Calculated properties

Task: estimate the RPBE result for CuGePSe (R3m) (remark: −0.57 eV on another face).
Answer: OH adsorption energy using the revised PBE functional of Hammer, Hansen and Nørskov 0.59 eV